Calculated properties

| formula | symmetry | system | method | result |
|---|---|---|---|---|
| orthorhombic CrVO4 | Cmcm, #63 | (001) surface, a half layer of Cr termination above O | r²SCAN+U | moment within spheres of topmost atoms (Cr) 2.28 μB |
| tetragonal Ce5Tl3 | I4/mcm, #140 | (110) surface, a half layer of Ce2Tl2 termination above 2 Ce | r2SCAN | moment within spheres of topmost atoms (Ce) 0.59 μB |
| tetragonal BaFe2As2 | I4/mmm, #139 | (101) surface, As termination above Fe | r2SCAN | moment within spheres of topmost atoms (Fe) 2.83 μB |
| tetragonal Ni4FeS4 | I-42m, #121 | (101) surface, a half layer of Ni termination above S, Ni, S and NiFe | r2SCAN | moment within spheres of topmost atoms (Ni) 0.45 μB; moment within spheres of topmost atoms (Fe) 2.57 μB |
| orthorhombic FeCoB | Fmmm, #69 | (111) surface, Fe termination above B | r2SCAN | moment within spheres of topmost atoms (Fe) 2.87 μB; moment within spheres of topmost atoms (Co) 1.66 μB |
| monoclinic Tl2CeP2S7 | P21/c, #14 | (001) surface, TlS termination above P | r²SCAN+rVV10 | moment within spheres of topmost atoms (Ce) 0.97 μB |
| alpha-VO(SO4) | P4/n | (001) surface, ending in O over 4 O | r²SCAN+U+rVV10 | moment within spheres of topmost atoms (V) 0.72 μB |
| tetragonal CeCu2Ge2 | I4/mmm, #139 | (001) surface, a half layer of Ce termination above Ge | r2SCAN | moment within spheres of topmost atoms (Ce) 0.99 μB |